First-principles data

TlHgCl, thin (100)-oriented layer, slab thickness of about 9 Å, indexed in the ordered cell, Cl atoms nearest the surface replaced with I; HISS; E_vac − E_CBM 4.01 eV